DFT results

HSE06 + SOC run on NiZr2As2 (P63/mmc, no. 194) finished: intrinsic Seebeck coefficient at room temperature = -13 μV/K, intrinsic Seebeck coefficient at 600 K = -25 μV/K, intrinsic Seebeck coefficient at 900 K = -32 μV/K
r2SCAN + SOC run on beta-iron tetraphosphide (remark: The undoped crystal's own electrons and holes change the coefficient by 10 μV/K or more up to 10¹⁸ per cm³ at 900 K, and the second set's often at heavier doping and lower temperature too. Those values hang on the gap, and on giving electrons and holes the same relaxation time. r2SCAN usually makes a gap too narrow) finished: Seebeck coefficient S of the undoped material in its most conductive direction at 600 K = 564 μV/K, Seebeck coefficient S of the undoped material in its most conductive direction at 900 K = 350 μV/K, Seebeck coefficient S of the undoped material at 600 K along the axis of second-highest conductivity = -608 μV/K, Seebeck coefficient S of the undoped material at 900 K along the axis of second-highest conductivity = -492 μV/K, thermopower S at 600 K (undoped, direction of third-highest electrical conductivity) = -668 μV/K, thermopower S at 900 K (undoped, direction of third-highest electrical conductivity) = -489 μV/K
r2SCAN + SOC run on ZnMg2N2 (C2/m, no. 12) (remark: The undoped crystal's own electrons and holes change the coefficient by 10 μV/K or more up to 10¹⁹ per cm³ at 900 K, and the second set's often at heavier doping and lower temperature too. Those values hang on the gap, and on giving electrons and holes the same relaxation time. r2SCAN usually makes a gap too narrow. HSE06 gives these bands a gap of 1.71 eV) finished: intrinsic Seebeck coefficient at 600 K = -685 μV/K, intrinsic Seebeck coefficient at 900 K = -462 μV/K
HSE06 + SOC run on MgCdSn2As4 (I-4) finished: intrinsic Seebeck coefficient at 600 K = -498 μV/K, intrinsic Seebeck coefficient at 900 K = -321 μV/K
r2SCAN + SOC run on Ta3B2 (P4/mbm, no. 127) (remark: The undoped crystal's own electrons and holes change the coefficient by 10 μV/K or more up to 10²¹ per cm³ at 300 K, up to 10²¹ at 600 K and up to 10²¹ at 900 K, and the second set's often at heavier doping and lower temperature too. Those values hang on the overlap, and on giving electrons and holes the same relaxation time. r2SCAN can close a real gap) finished: intrinsic Seebeck coefficient at room temperature = 5 μV/K, intrinsic Seebeck coefficient at 600 K = 10 μV/K, intrinsic Seebeck coefficient at 900 K = 15 μV/K
r2SCAN + SOC run on RhTiAs (Pnma, no. 62) (remark: The undoped crystal's own electrons and holes change the coefficient by 10 μV/K or more up to 10²¹ per cm³ at 300 K, up to 10²¹ at 600 K and up to 10²¹ at 900 K, and the second set's often at heavier doping and lower temperature too. Those values hang on the overlap, and on giving electrons and holes the same relaxation time. r2SCAN can close a real gap. HSE06 gives these bands no gap) finished: undoped thermopower at room temperature with ∇T along a = 8 μV/K, undoped thermopower at 600 K with ∇T along a = 9 μV/K, undoped thermopower at 900 K with ∇T along a = 15 μV/K, Seebeck coefficient along b at zero doping and T = 300 K = 34 μV/K, Seebeck coefficient along b at zero doping and T = 600 K = 22 μV/K, Seebeck coefficient along b at zero doping and T = 900 K = 18 μV/K
r2SCAN + SOC run on AgBiS2 (R-3m) (remark: The undoped crystal's own electrons and holes change the coefficient by 10 μV/K or more up to 10¹⁹ per cm³ at 600 K and up to 10²⁰ at 900 K, and the second set's often at heavier doping and lower temperature too. Those values hang on the gap, and on giving electrons and holes the same relaxation time. r2SCAN usually makes a gap too narrow. HSE06 gives these bands a gap of 0.67 eV) finished: undoped thermopower at room temperature with ∇T along a = -84 μV/K, undoped thermopower at 600 K with ∇T along a = 24 μV/K, undoped thermopower at 900 K with ∇T along a = 70 μV/K, Seebeck coefficient along c at zero doping and T = 300 K = 750 μV/K, Seebeck coefficient along c at zero doping and T = 600 K = 564 μV/K, Seebeck coefficient along c at zero doping and T = 900 K = 449 μV/K
r2SCAN + SOC run on RhCuS2 (R-3m, no. 166) (remark: The undoped crystal's own electrons and holes change the coefficient by 10 μV/K or more up to 10¹⁸ per cm³ at 600 K and up to 10¹⁹ at 900 K, and the second set's often at heavier doping and lower temperature too. Those values, of which some even have their sign reversed, hang on the gap, and on giving electrons and holes the same relaxation time. r2SCAN usually makes a gap too narrow. HSE06 gives these bands a gap of 1.65 eV) finished: undoped thermopower at 600 K with ∇T along a = -533 μV/K, undoped thermopower at 900 K with ∇T along a = -370 μV/K, Seebeck coefficient along c at zero doping and T = 600 K = -347 μV/K, Seebeck coefficient along c at zero doping and T = 900 K = -232 μV/K